NbC<sub>2</sub> [P6/mmm, hexagonal] by PBEsol+DMFT -> Sommerfeld coefficient γ 3.411 mJ/(mol K²)
CuCo [Pmma] by PBEsol+DMFT -> Sommerfeld coefficient γ 36.96 mJ/(mol K²)